Calculated properties

crystal  symmetry  method  remark  total magnetic moment per formula unit [μB]
TiV₄CrGa₂  P4₂/mcm  r2SCAN  -  0.00
Chevrel-phase Mo₃Te₄  -  r2SCAN  -  0.00
FeCoNi₂  Pmma  PBEsol  another spin order may be lower  5.39
Lu4Mn4B13C3  Pm  r2SCAN  -  0.00
Ca2LaInN  P4/mmm  r2SCAN+rVV10  -  0.61
Zn₃V₂O₈  R-3m  r2SCAN  -  0.00
MnAlSi  Fdd2  r2SCAN  -  0.00
LiCoSe2  P-3m1  r2SCAN  -  0.00
MnGa4  Im-3m  r2SCAN  -  0.00
Pb₂SnGeS₄  R3m  r2SCAN  -  0.00
EuPb2P2  P63/mmc  r2SCAN+rVV10  -  0.00
BaCu₂GeS₄  I-42m  r2SCAN  -  0.00
BaLa₂CoO₅  P4/mbm  r2SCAN  -  3.00
Ba₆ZnN₃  P6₃/m  r2SCAN  -  0.00
RbNiIrCl₆  P312  r2SCAN+U+rVV10  -  2.00
RuNbO₄  Cmmm  r2SCAN  -  1.22
Ni₈Ga  I4/mmm  r2SCAN  -  4.18
K₂SnTeO₆  P-31c  r2SCAN+rVV10  -  0.00
CaMgHg  Pnma  r2SCAN  -  0.00
Sr₇Mg₁₆CuP₁₆  Cm  r2SCANh  -  0.00
Ba₂Sr₆Ag  Fm-3m  r2SCAN+rVV10  -  0.35
CsAuC₂  P4/mmm  HSE06  -  0.00
HgPtO₂  P6₃/mmc  r2SCAN+rVV10  -  0.00
ZrSe₃  P2₁/m  r2SCAN+rVV10  -  0.00